Calculated properties

Sc₂Fe₂CSn₂ in C2/m, ferromagnetic order
functional: MVS
density of states within about 0.4 eV of the Fermi level: 0.415 states/eV per atom
spin polarisation near the Fermi level: -23.61 %
largest spin moment on one atom: 2.810 μB

UPd₅Al₂ in I4/mmm
functional: r²SCAN
reflectance (450 nm): 50 %
reflectance (550 nm): 47 %
reflectance (633 nm): 45 %
reflectance (650 nm): 46 %